When KMgPaTe3 in P2_1/m, No. 11 is calculated with r2SCAN+rVV10, the size of the Mg NMR quadrupolar coupling CQ is 2.32 MHz and the highest Mg NQR frequency is 0.622 MHz.
We ran DFT (r2SCAN) on Zr5Ga3O in P6_3/mcm, No. 193 and found that its intrinsic resistivity at 300 K is 140 μΩ·cm.
We ran r2SCAN+rVV10 on Sr3Pm2UP6 in C2/m, No. 12 and found that its electron effective mass along b is 6.4 m₀, its me* (12° from [100]) is 8.1 m₀ and its electron mass 12° off the ab-plane normal is 9.2 m₀.
We ran DFT (r2SCAN) on Ca5Au2Sn in I4/mcm, No. 140 and found that its theoretical band gap with SOC is 0.00 eV.
We ran DFT (PBEsol) on Sc2AlSi2 in P4/mbm and found that its shear modulus μ is 80 GPa and its Young's modulus is 192 GPa.
We ran DFT (r2SCAN) on CaSc2Au4In in R-3m, No. 166 and found that its maximum ρλ over the transport axes is 24.2 ×10⁻¹⁶ Ω m².
We ran DFT (r2SCAN) on CaAlAsO in P6_3mc, No. 186 and found that its hull distance is 44 meV/atom, its cohesive energy Ec is 4.92 eV/atom and its D_calc is 3.54 g/cm^3.
When Sr3Pd7Si2 in R-3m is calculated with DFT (r2SCAN), the interband contribution to ε2 at 0.5 eV is 69, the interband contribution to ε2 at 0.75 eV is 43, the interband contribution to ε2 at 1 eV is 33, the interband contribution to ε2 at 1.25 eV is 20, the interband contribution to ε2 at 1.5 eV is 16 and the interband contribution to ε2 at 2 eV is 15.
We ran r2SCAN+rVV10 on r-BS in R-3m and found that its shear modulus μ is 49 GPa and its Young's modulus is 115 GPa.
When Li8PoO6 in R-3, No. 148 is calculated with r2SCAN + spin-orbit coupling, the energy separation of the spin-split valence bands is 0.00 meV, the valence-band linear Rashba/Dresselhaus spin-splitting coefficient is 0.00 eV Å, the conduction-band spin splitting is 0.00 meV and the k-linear conduction-band spin-splitting coefficient is 0.00 eV Å.
We ran r2SCAN, harmonic on TaP in I4_1md, No. 109 and found that its ω_max (r2SCAN) is 432 cm⁻¹, its softest cell-doubling zone-boundary phonon in r2SCAN (imaginary frequencies given as negative) is 76 cm⁻¹ and its top-to-bottom frequency ratio of the lowest-lying gap in the r2SCAN phonon spectrum (set to 1 in the absence of a gap) is 1.65.
We ran DFT (r2SCAN) on Sc3GeN in P4/mbm and found that its elastic modulus c11 is 224 GPa, its elastic modulus c12 is 69.0 GPa, its elastic modulus c13 is 74.6 GPa, its elastic modulus c33 is 203 GPa, its elastic modulus c44 is 70.9 GPa and its elastic modulus c66 is 80.6 GPa.
When V3Cr2Pd in P4/mmm is calculated with DFT (r2SCAN), the orbital-resolved DOS at EF for V 3d (eV⁻¹ per V atom) is 1.04, the orbital-resolved DOS at EF for Cr 3d (eV⁻¹ per Cr atom) is 0.40 and the orbital-resolved DOS at EF for Pd 4d (eV⁻¹ per Pd atom) is 0.39.
When Na3Bi(BO3)(PO4) in P2_1/m, No. 11 is calculated with DFT (r2SCAN), the electric field gradient Vzz at Bi is -43.0 ×10²¹ V/m², the EFG asymmetry parameter η at the Bi site is 0.31, the size of the Bi NMR quadrupolar coupling CQ is 439 MHz, the highest Bi NQR frequency is 72.5 MHz, the electric field gradient Vzz at B is 3.05 ×10²¹ V/m² and the EFG asymmetry parameter η at the B site is 0.43.
When Ca3Cu2Ga2 in Pbcm, No. 57 is calculated with DFT (r2SCAN), the number of 3d electrons per copper atom in filled states is 9.8, the band center ε_3d − EF of occupied Cu states is -3.27 eV, the number of 4s electrons per gallium atom in filled states is 1.6, the band center ε_4s − EF of occupied Ga states is -6.24 eV, the number of 4p electrons per gallium atom in filled states is 3.3 and the band center ε_4p − EF of occupied Ga states is -1.83 eV.
When Ti2NbO6 in P-31m, No. 162 is calculated with r2SCAN+U, the max. atomic-sphere spin moment ms is 0.32 Bohr magnetons.